DFT results

[r2SCAN+rVV10] Ba6Zn6ZrS14 (I4/mcm): cell volume V (108 atoms) = 2613 Å³, volume per atom = 24.19 Å³
[r2SCAN+rVV10] Hf2TiN3 (Immm): cell volume V = 131.0 Å³, number of atoms in the cell = 12
[DFT-PBEsol] Zr2B (R3m): cell volume V (hexagonal axes, Z = 6) = 297.1 Å³
[r2SCAN+rVV10] SbAsTe2I2 (Cm): cell volume V = 421.0 Å³, number of formula units Z = 2